Simulation summary

Within r2SCAN+rVV10, C10H12ClNO3 (No. 4) is found to have a hole effective mass mh* at 2° to the [101] axis of 9.2 mₑ and a hole effective mass along the b axis of 39 mₑ.

Within r2SCAN, KVTeO5 (P21/c) is found to have a hole effective mass at 12 degrees from the direction perpendicular to the bc plane of 1.7 mₑ and a mh* (12° from c) of 4.3 mₑ.

Within r2SCAN+rVV10, C14H12N2NiO4 (P21/c) is found to have a hole effective mass along the a axis of 1.5 mₑ.

Within r2SCAN+rVV10, GeS2 (germanium disulfide) (No. 72) is found to have an effective mass of holes in the c direction of 1.9 mₑ, a hole effective mass along the a axis of 1.9 mₑ and a hole effective mass along the b axis of 3.1 mₑ.

Within r2SCAN, Gd4Al4O11 (Pm) is found to have a hole effective mass at 10 degrees from the direction perpendicular to the bc plane of 0.52 mₑ, a mh* (10° from c) of 0.79 mₑ and a hole effective mass along the b axis of 4.6 mₑ.

Cs3Mn2Br7 (I4/mmm) was studied in r2SCAN+U+rVV10, where its effective mass of holes in the a–b plane equals 4.6 mₑ and its effective mass of holes in the c direction equals 3.1 mₑ.

Within r2SCAN, LiMgVO4 (No. 63) is found to have a hole effective mass along the a axis of 0.86 mₑ, a hole effective mass along the b axis of 3.9 mₑ and an effective mass of holes in the c direction of 4.0 mₑ.

Within r2SCAN, La2InRhO6 (No. 14) is found to have a hole effective mass along the b axis of 2.2 mₑ, a hole effective mass along the a axis of 2.5 mₑ and a hole effective mass perpendicular to the ab plane of 3.0 mₑ.

Within r2SCAN, Na4NdPu3S8 (No. 166) is found to have an effective mass of holes in the a–b plane of 31 mₑ.

Sr4Fe4O11 (No. 58) was studied in r2SCAN+U, where its effective mass of holes in the c direction equals 0.85 mₑ, its hole effective mass along the a axis equals 1.5 mₑ and its hole effective mass along the b axis equals 1.8 mₑ.

Within r2SCAN+rVV10, Rb2Ga2Se3 (No. 12) is found to have a hole effective mass perpendicular to the ab plane of 0.31 mₑ, a hole effective mass along the b axis of 2.0 mₑ and a hole effective mass along the a axis of 2.1 mₑ.

Within r2SCAN+rVV10, orthorhombic rhenium hexafluoride is found to have a hole effective mass along the b axis of 18 mₑ, a hole effective mass along the a axis of 29 mₑ and an effective mass of holes in the c direction of 30 mₑ.